Computed values

PBEsol predicts that rhombohedral TiZrCN (space group R3m, #160) has a volume of the conventional unit cell (hexagonal axes) of 131.6 Å³, a number of formula units Z of 3 and a volume per atom of 10.97 Å³.

PET-OMAD-S (machine-learned potential) predicts that orthorhombic Ta₄Pt (space group Fmmm, #69) has a volume of the conventional unit cell (20 atoms) of 341.1 Å³.

PBE predicts that cubic LiMgSn (space group F4̄3m, #216) has a volume of the conventional unit cell (12 atoms) of 303.7 Å³.

PBEsol gives TaSbSe5 (space group I4mm) a volume of the conventional unit cell (Z = 2) of 625.9 Å³.

r2SCAN gives monoclinic BaNiScSe₃ (space group C2/m, #12) a volume of the conventional unit cell of 572.9 Å³, a number of atoms in the cell of 24 and a volume per atom of 23.87 Å³.

PBEsol predicts that rhombohedral CsTcBr₆ (space group R3̄m, #166) has a volume of the conventional unit cell (hexagonal axes, 24 atoms) of 793.6 Å³ and a volume per atom of 33.07 Å³.

PBEsol predicts that monoclinic ordered In₀.₈Ga₀.₂As₀.₆Sb₀.₄ (space group Cm, #8) has a volume of the conventional unit cell of 588.4 Å³, a number of atoms in the cell of 20 and a volume per atom of 29.42 Å³.

SevenNet-l3i5 (machine-learned potential) predicts that tetragonal InAlP₂ (space group P4̄m2, #115) has a volume of the conventional unit cell of 94.34 Å³, a number of formula units Z of 1 and a volume per atom of 23.58 Å³.

OFR2 predicts that hexagonal Hf₄GaAlN₂ (space group P6̄m2, #187) has a volume of the conventional unit cell of 122.0 Å³, a number of formula units Z of 1 and a volume per atom of 15.25 Å³.

PBE predicts that β-Si₃N₄ has a volume of the conventional unit cell of 150.1 Å³ and a number of atoms in the cell of 14.

PBEsol gives monoclinic Ga₃GeCN₃ (space group Pm, #6) a volume of the conventional unit cell of 92.14 Å³ and a number of formula units Z of 1.

r²SCAN+D4 gives rhombohedral CsInO₂ (space group R3̄m, #166) a volume of the conventional unit cell (hexagonal axes, 12 atoms) of 202.4 Å³.